TiCrIrGa in #216 | r2SCAN meta-GGA | density of states at the Fermi level with spin-orbit coupling: 0.31 per eV per atom